Simulation summary

## MnCuTlS2 [Cccm]
DFT-r2SCAN results
unit cell volume (Z = 4): 411.0 Å³

## SnGe2Se3 [I4/mmm]
DFT-PBE results
unit-cell volume (Z = 2): 294.1 Å³

## rock salt RbCl [Fm-3m]
DFT-PBEsol results
volume of the unit cell: 280.1 Å³
number of formula units Z: 4

## CuBa2O2Te [P4/mmm]
PET-OMat-S (machine-learned potential) results
cell volume (Z = 1): 137.1 Å³

## RuCo3Sc4 [P4/mmm]
DFT-r2SCAN results
cell volume (8 atoms): 125.9 Å³
volume per atom: 15.74 Å³

## Al3Cu2Ca4 [C2/m]
DFT-r2SCAN results
volume of the conventional unit cell: 432.9 Å³
number of formula units Z: 2
volume per atom: 24.05 Å³

## YTlF6 [Amm2]
DFT-HSE06 results
unit cell volume: 191.7 Å³
number of atoms in the cell: 16

## In5Pd3Y2 [Cmc21]
DFT-r2SCAN results
volume of the unit cell: 859.6 Å³
number of formula units Z: 4

## Sr4PBiSe [I4mm]
DFT (LDA) results
volume of the conventional unit cell: 490.0 Å³
number of atoms in the cell: 14

## CuYS2 [P3m1]
SevenNet-l3i5 (machine-learned potential) results
unit cell volume: 81.74 Å³
number of atoms in the cell: 4

## Co2Hf3Si3 [Cmcm]
SevenNet-l3i5 (machine-learned potential) results
volume of the conventional unit cell: 487.0 Å³
number of atoms in the cell: 32

## La4AsTe7 [P-4m2]
DFT-r2SCAN results
unit cell volume (12 atoms): 376.7 Å³

## Si2GeC [Cm]
DFT-HSE06 results
cell volume (24 atoms): 356.9 Å³
volume per atom: 14.87 Å³

## Ge3As2Te6 [P63mc]
rev-vdW-DF2 results
unit cell volume: 610.9 Å³
number of formula units Z: 2

## TaURbO6 [Imma]
DFT-r2SCAN results
cell volume V: 625.3 Å³
number of formula units Z: 4
volume per atom: 17.37 Å³

## Mo2TaSi2C5 [P3m1]
MACE-MPA-0 (machine-learned potential) results
cell volume V (10 atoms): 120.4 Å³
volume per atom: 12.04 Å³